Recoil-free γ-ray resonance absorption by tin-119 in orthorhombic Sn2Se2S (#71) was studied in r2SCAN+rVV10, where its isomer shift against CaSnO3 or SnO2 (Sn) equals 2.57 mm/s, its quadrupole splitting (Sn) equals -0.79 mm/s, its field gradient Vzz (Sn) equals 9.58 ×10²¹ V/m² and its field gradient's asymmetry (Sn) equals 0.04.
Within r2SCAN+rVV10, recoil-free γ-ray resonance absorption by tin-119 in monoclinic Sn2BaTl2Se4 (#12) is found to have an isomer shift against CaSnO3 or SnO2 (Sn) of 2.71 mm/s, a quadrupole splitting (Sn) of 0.82 mm/s, a field gradient Vzz (Sn) of -9.90 ×10²¹ V/m² and a field gradient's asymmetry (Sn) of 0.01.
The 119Sn Mössbauer spectrum of Ca4Au3Sn (Pmm2) was studied in r2SCAN, where its isomer shift against CaSnO3 or SnO2 (Sn) equals 2.03 mm/s, its quadrupole splitting (Sn) equals -1.11 mm/s, its field gradient Vzz (Sn) equals 13.1 ×10²¹ V/m² and its field gradient's asymmetry (Sn) equals 0.39.
The 119Sn Mössbauer spectrum of SnP (I4mm) was studied in r2SCAN, where its isomer shift against CaSnO3 or SnO2 (Sn) equals 2.37 mm/s, its quadrupole splitting (Sn) equals 0.24 mm/s, its field gradient Vzz (Sn) equals -2.90 ×10²¹ V/m² and its field gradient's asymmetry (Sn) equals 0.00.
Within r2SCAN+rVV10, recoil-free γ-ray resonance absorption by tin-119 in tetragonal SnPd3Ba2Sb4 (#115) is found to have an isomer shift against CaSnO3 or SnO2 (Sn) of 2.50 mm/s, a quadrupole splitting (Sn) of 1.23 mm/s, a field gradient Vzz (Sn) of -14.9 ×10²¹ V/m² and a field gradient's asymmetry (Sn) of 0.00.
Recoil-free γ-ray resonance absorption by tin-119 in tetragonal SnNb5Ge2 (#140) was studied in r2SCAN, where its isomer shift against CaSnO3 or SnO2 (Sn) equals 1.52 mm/s, its quadrupole splitting (Sn) equals -0.43 mm/s, its field gradient Vzz (Sn) equals 5.14 ×10²¹ V/m² and its field gradient's asymmetry (Sn) equals 0.00.
Within r2SCAN, recoil-free γ-ray resonance absorption by tin-119 in rhombohedral CsSn2As3O12 (#167) is found to have an isomer shift against CaSnO3 or SnO2 (Sn) of -0.22 mm/s, a quadrupole splitting (Sn) of 0.17 mm/s, a field gradient Vzz (Sn) of -2.02 ×10²¹ V/m² and a field gradient's asymmetry (Sn) of 0.00.
Within r2SCAN, recoil-free γ-ray resonance absorption by tin-119 in monoclinic SnCuF6 (#15) is found to have an isomer shift against CaSnO3 or SnO2 (Sn) of -0.28 mm/s, a quadrupole splitting (Sn) of -0.64 mm/s, a field gradient Vzz (Sn) of 7.60 ×10²¹ V/m² and a field gradient's asymmetry (Sn) of 0.35.